{"compound": "SnFeRh2", "space_group": "I4/mmm, No. 139", "method": "r²SCAN", "bulk modulus [GPa]": 200}